DFT results

DFT (r2SCAN) gives chekhovichite (Bi2Te2O5(TeO3)2) a compression modulus of 40 GPa. r2SCAN+rVV10 gives La8SiTe4S3 (R-3m) a La 5d orbital occupancy per atom of 2.1, a La 4f orbital occupancy per atom of 0.2, an occupied La 4f band centre relative to EF of -2.22 eV, a Si 3p orbital occupancy per atom of 2.9, an occupied Si 3p band centre relative to EF of -1.60 eV and a Te 5s orbital occupancy per atom of 1.6. r2SCAN+rVV10 predicts that CsTlSe4 (Cm) has an electron density-of-states effective mass of 2.0 m_0, an effective density of states for electrons at T = 300 K of 6.8e+19 per cm³, a ΔE to next CB of 1.74 eV, a valence-band hole effective mass of 1.1 m_0, a density of states effective mass of holes of 4.0 m_0 and an effective density of states for holes at T = 300 K of 2e+20 per cm³. DFT (r2SCAN) gives Ti3W3C4 (P3m1) a density of electronic states g(E) within roughly 0.2 eV on either side of the Fermi level of 0.644 states/eV per atom. r2SCAN+rVV10 gives NaTl2PaTe4 (P2/m) an electron density-of-states effective mass of 8.0 m_0, an effective density of states for electrons at T = 300 K of 5.7e+20 per cm³, a ΔE to next CB of 0.04 eV, a valence-band hole effective mass of 0.74 m_0, a density of states effective mass of holes of 0.86 m_0 and an effective density of states for holes at T = 300 K of 2e+19 per cm³. r2SCAN+rVV10 gives Hg5I2 (C2/m) an energy above the ground-state hull of 17 meV per atom, a cohesive energy of 1.10 eV atom⁻¹, a ρ of 9.55 g/cm³ and a SOC-corrected formation energy of -0.126 eV atom⁻¹. DFT (r2SCAN) gives Ca4Mn4Sn3Ge (I4mm) (on the lattice of Sr4Mn4Sn3Ge) a lowest ω_opt(Γ) (< 0 if imaginary) of 61.24 cm⁻¹. r2SCAN+rVV10 gives HfTiMnNiSi2(201) surface (P2_1/m) a surface formation energy of 2.7 J/m2. DFT (r2SCAN) predicts that Ti3Rh12Sn (P4/mmm) has a color coordinate L* of 84, a CIELAB red-green coordinate a* of 2, a CIELAB b* of -3 and a C*ab of 3. DFT (r2SCAN) predicts that Re6CoPd (P-6m2) has an ε2 at 0.5 eV excluding the intraband (Drude) term of 92, an ε2 at 0.75 eV excluding the intraband (Drude) term of 61, an ε2 at 1 eV excluding the intraband (Drude) term of 43, an ε2 at 1.25 eV excluding the intraband (Drude) term of 38, an ε2 at 1.5 eV excluding the intraband (Drude) term of 35 and an ε2 at 2 eV excluding the intraband (Drude) term of 28. DFT (r2SCAN) gives Tb2FeSi2 (C2/m) a real part of the dielectric function at 633 nm of 3.7 and an imaginary permittivity ε″ at 633 nm of 17. r2SCAN+U+rVV10 predicts that FeF6 (C2/c) has an average Bader volume per Fe atom of 6.6 Å3 and an average Bader volume per F atom of 13.9 Å3. DFT-PBEsol gives Ba2IrPtIn4 (Amm2) a mean atomic volume of 26 A^3/atom. DFT-PBEsol predicts that Na2PtC6N6 (P-31m) has a lattice parameter a of 6.617 angstrom, a unit-cell parameter c of 6.758 angstrom, a ρ of 2.573 g/cm³, a nearest-neighbor distance averaged over all atoms of 1.403 angstrom and an average nearest-neighbor distance around Na (CN = 6) of 2.524 angstrom. r2SCAN+rVV10 gives amorphous Ga13In8Se79 (remark: a learned potential made the glass) a mass density of 4.65 g/cm³. hybrid DFT (HSE06) gives CaPdPt2Si2 (P-3m1) a computed band-gap energy of 0.0 eV.